Q: What does r²SCAN+rVV10 give for SrCaCdBiAs (#36)?
A: The electron DOS effective mass is 0.26 m0, the effective DOS Nc (T = 300 K) is 3.3e+18 cm⁻³, the gap to the next-higher conduction band is 0.23 eV, the hole eff. mass is 0.19 m0, the valence band DOS mass is 0.26 m0 and the effective density of states for holes at room temperature is 3.4e+18 cm⁻³.

Q: What does DFT-PBEsol give for a (010)-oriented surface of tellurium dioxide (TeO2) (#43) (thickness t = 13.2 Å)?
A: The surface energy is 0.52 J/m².